Computed values

Ni31Si12 (P321), interstitial S by DFT (r2SCAN) -> change in cell volume induced by one extra sulfur atom 20.2 Å^3, change in total cell magnetisation on addition of one sulfur atom 0.00 μ_B